HfNiP (P6̄m2, hexagonal) (+2.4% biaxial strain in (0001), no Poisson relaxation) was studied in HSE06 hybrid DFT, where its wavenumber of the lowest-lying optical phonon at the Brillouin zone centre (negative if imaginary) equals 131.7 cm-1.
Within r2SCAN+rVV10, BaSr₂AsN (P4/mmm, tetragonal) is found to have an average QTAIM charge of Ba of 1.24 e, an average QTAIM charge of Sr of 1.38 e, an average QTAIM charge of As of -2.02 e and an average QTAIM charge of N of -1.98 e.
Within DD-r2SCANH, Cs₂K₂Mg₄SbAs₃ (I4mm, tetragonal) (+1.5% biaxial strain in (001), no Poisson relaxation) is found to have a calculated lowest direct bandgap of 2.108 eV.
Within r2SCAN meta-GGA, BaHgSn (0001) (P6₃/mmc, hexagonal) (terminated by a half-occupied layer of Ba over HgSn) is found to have a shift of the outer Ba atoms toward the vacuum, relative to the slab midplane of -0.45 Å.
Within r2SCAN+rVV10, Hf₂TeS₆ (C2/m, monoclinic) (temp. 300 K) is found to have a 50% thermal conductivity accumulation frequency of 33 cm-1 and a 90% thermal conductivity accumulation frequency of 111 cm-1.
Within Boltzmann equation in PET-MAD, on a structure that the potential relaxed and DFT didn't, CsZn₂ScO₄ (P6₃/mmc, hexagonal) (temperature: 300) is found to have a relative coherence contribution to the lattice thermal conductivity at 300 K (BTE, machine-learned potential) of 2.90 %, a τ_4ph⁻¹/τ_tot⁻¹ for heat-carrying phonons at T = 300 K (machine-learned potential, Boltzmann equation) of 8.3 %, a phonon mean free path at 50% cumulative lattice thermal conductivity at 300 K (BTE, machine-learning potential) of 21.7 nm, a κ_lat (a axis, 300 K, MLIP-BTE) of 9.29 W/(m K), a κph,b (300 K, MLIP + BTE) of 9.29 W/(m K) and a MLIP-based BTE lattice thermal conductivity along c at 300 K of 7.93 W/(m K).
K₂WOCl₅ (I4mm, tetragonal) was studied in r2SCAN+U+rVV10, where its average spin moment per W atom including induced moments equals 1 μB.
Within r2SCAN meta-GGA, YMgAlGe₂ (P3m1, trigonal) is found to have an absorption cross section per unit volume of a small sphere in water from 400 to 700 nm of 8.9 μm²/μm³ and an absorption cross section per unit volume of a small sphere in water from 700 to 1350 nm of 2.9 μm²/μm³.
Within r2SCAN meta-GGA, Ba2Pd6InSb (R-3m) is found to have a Ba 5p orbital occupancy per atom of 6.0, an EF-referenced center of mass of the occupied Ba 5p partial DOS of -13.76 eV, a Pd 4d orbital occupancy per atom of 9.5, an EF-referenced center of mass of the occupied Pd 4d partial DOS of -2.41 eV, an In 5s orbital occupancy per atom of 1.2 and an EF-referenced center of mass of the occupied In 5s partial DOS of -5.95 eV.
Ba₂BiInS₅ (Cmc2₁, orthorhombic) was studied in r2SCAN and r2SCAN+rVV10, where its total (electronic + ionic) dielectric constant equals 23.5.
The (11-20) surface of BaPdP (P63/mmc) (10.4 Å film) was studied in HSE06 hybrid DFT, where its calculated Eg equals 0.00 eV.
Within TPSS, Ta substituting for Y in CaYPd4Al2 (P-6m2) (1 in 4) (remark: doubtful: it includes the strain energy of another functional's geometry) is found to have an energy of substitution of 2.37 eV.
LiSc2TaO6 (R3) was studied in MACE-MPA-0 (machine-learned potential), where its wavenumber of the lowest-lying optical phonon at the Brillouin zone centre (negative if imaginary) equals 133.0 cm-1.
Within r2SCAN meta-GGA, TaCo₄Ga₃ (100) (I4/mmm, tetragonal) (terminated by TaCo₄Ga₃ over TaCo₄Ga₃) is found to have a surface formation energy of 1.96 J m-2.
double perovskite NaBa₂IO₆ (temp. 600 K) was studied in r2SCAN meta-GGA, where its cutoff frequency for 50% of the phonon heat transport in 100 nm grains equals 68 cm-1 and its cutoff frequency for 90% of the phonon heat transport in 100 nm grains equals 288 cm-1.
SrLa₃Ir₈ (R3m, rhombohedral) was studied in r2SCAN meta-GGA (remark: metallic, and in good metals electrons carry most of the heat), where its bulk-to-shear modulus ratio equals 3.14, its longitudinal wave speed cL equals 4.15 km/s, its vt equals 1.96 km/s, its Debye velocity equals 2.21 km/s, its TD equals 246 K and its κL,min equals 0.63 W/(m K).
tantalum oxytriiodide (101̄) (C2/m, monoclinic) was studied in r2SCAN+rVV10, where its surface formation energy equals 0.16 J m-2.
PdPt3 (Cmmm) was studied in r2SCAN meta-GGA, where its unscreened intraband plasma energy equals 7.68 eV, its smallest principal Drude plasma energy ħω_p equals 7.49 eV, its quasi-static Q_LSPR (−ε1/ε2) at 633 nm equals 1.2, its solar absorptivity of the opaque material equals 19 %, its fraction of daylight transmitted by a 10-nm-thick film equals 18 % and its spectral width of the indefinite-permittivity range equals 0.00 eV.
C11H7BF9N3 (P21) was studied in r2SCAN+rVV10, where its formation energy per atom equals -0.82 eV atom⁻¹.
Within r2SCAN+U, Ce₆AmO₁₂ (R3̄, rhombohedral) is found to have a magnetic moment per atom of 0.47 μ_B/atom.
VSi2 on Si(001), with segregated Ag was studied in r2SCAN meta-GGA, where its interfacial energy equals 1.72 J m-2.
Within r2SCAN+U, BaCo(SO4)2 (P-1) is found to have a modulus of rigidity of 27.9 GPa, an elastic modulus of 71.2 GPa, a Poisson coefficient of 0.28, a ρ of 3.85 g/cm³, a bulk modulus B of 45.3 GPa and a universal elastic anisotropy (AU) of 1.1.
Within r2SCAN with spin–orbit coupling, CaCoN (P4/mmm, tetragonal) is found to have a Co orbital moment for magnetization along the c axis of 0.022 μB and an orbital moment μL of Co for spins parallel to the a axis of 0.061 μB.
Ca2Au4Ga3Sb (P-4m2) was studied in r2SCAN meta-GGA, where its shortest Au–Ga bond length equals 2.48 Å, its shortest Au–Sb bond length equals 2.77 Å and its shortest Ca–Au bond length equals 3.36 Å.